Within r2SCAN meta-GGA, Mg2Ir6B (Fm-3m) is found to have a real part of the dielectric function at 633 nm of -8.2 and an ε_2 at 633 nm of 25.

Within r2SCAN meta-GGA, W2Ni5Ir2 (P-1) is found to have a real part of the dielectric function at 633 nm of 1.7 and an ε_2 at 633 nm of 32.

Within r2SCAN meta-GGA, MoFe2 Laves phase (P63/mmc) is found to have a real part of the dielectric function at 633 nm of 3.8 and an ε_2 at 633 nm of 39.

Within r2SCAN meta-GGA, Zr2GaAl2 (Fdd2) is found to have a real part of the dielectric function at 633 nm of 4.2 and an ε_2 at 633 nm of 21.

Within r2SCAN+rVV10, ZnGaSnSb3 (Imm2) is found to have a real part of the dielectric function at 633 nm of 13 and an ε_2 at 633 nm of 13.

Ca2Ni3AgSb4 (P-4m2) was studied in r2SCAN meta-GGA, where its real part of the dielectric function at 633 nm equals -1.2 and its ε_2 at 633 nm equals 7.7.

AuBiSb2 (C2/m) was studied in r2SCAN+rVV10, where its real part of the dielectric function at 633 nm equals -35 and its ε_2 at 633 nm equals 25.

Within r2SCAN meta-GGA, Co3B (Pnma) is found to have a real part of the dielectric function at 633 nm of -5.5 and an ε_2 at 633 nm of 26.

Within r2SCAN meta-GGA, HfPdAgIn (F-43m) is found to have a real part of the dielectric function at 633 nm of -2.8 and an ε_2 at 633 nm of 13.